Simulation summary

lead zirconium titanium oxide (Pb₅ZrTi₄O₁₅) [Cmm2, #35], Bi incorporated on the Pb sublattice, crystallographic site 4e at (0, 0.2, -0.01), synthesis conditions most favoring the defect; r2SCAN with HSE06 band edges (remark: further charges may be stable); ΔH_f (E_F = E_VBM + E_g/2): -0.15 eV